Calculated properties

Compound  Symmetry  Functional  Remark  Magnetic moment [μB per formula unit]
Cs2Ba2HfNb2O10  I4/mmm  r2SCAN meta-GGA  -  0.00
Hf4SiC2  Cmcm  r2SCAN meta-GGA  -  0.00
LiSnF3  Cmc21, #36  HSE06+D3  -  0.00
BaMgZn  P-62m  r2SCAN meta-GGA  -  0.00
Cs4Ag2TaSbTe8  C2, #5  r2SCAN+rVV10  -  0.00
Cs2Hg2ZnTe4  Ibam, #72  r2SCAN+rVV10  -  0.00
Ti2Co7  C2/m, #12  r2SCAN meta-GGA  doubtful; another spin order may be lower  9.52
KLiMoO4 (potassium lithium molybdate)  Cc, #9  r2SCAN meta-GGA  -  0.00
MgSc2ZrO6  Ibca, #73  r2SCAN meta-GGA  -  0.00
α-trilithium hexafluorovanadate  -  r2SCAN+U  -  2.0
Ag2Mn3V3O12  C2/c  r2SCAN meta-GGA  -  14.0
GdCoSi2  Cmcm, #63  DFT (PBE)  -  0.00
Na6CuPd2O6  C2/m, #12  r2SCAN meta-GGA  the magnetic order is undecided  0.00
FePt6Si  P4/mmm, #123  DFT (PBEsol)  -  0.00
Cr5Rh6Ge  Immm, #71  r2SCAN meta-GGA  -  0.00
Ni2AlGe2  P3m1, #156  r2SCAN+rVV10  -  0.00
La3Ni3Bi  Cmcm, #63  r2SCAN+rVV10  -  0.00
Y2Rh3Si2  Pbam  r2SCAN meta-GGA  -  0.00
orthorhombic sodium metatantalate  Pnma, #62  HSE06 hybrid DFT  -  0.00
Na2Ni3RuO8  C2/m, #12  r2SCAN+U  the magnetic order is undecided  0.00
KPuF6  P-31c  r2SCAN+U  -  3.00
Mg2BeF6  P312, #149  r2SCAN0  -  0.00
Mg3Nb6O11  P-3m1, #164  r2SCAN meta-GGA  -  0.00
Pb3TiO5  P1, #1  r2SCAN meta-GGA  -  0.00
BiFeO3  Pm-3m  DFT (PBE)  another spin order may be lower  2.92
FeNi2  Fmmm, #69  DFT (PBEsol)  another spin order may be lower  3.8
TaSiAs  P4/nmm, #129  rev-vdW-DF2  -  0.00
Fe4S3Te  P4mm, #99  DFT-LDA  -  0.00
Ta2RuAu  P4/nmm, #129  r2SCAN meta-GGA  -  0.00
VFeCoGa  F-43m, #216  DFT-LDA  other calculations of this phase find no net moment  0.87
Gd3Sn  Pm-3m  r2SCAN meta-GGA  -  23.87
TiV2NbO8  Pm  PW91  another spin order may be lower  2.56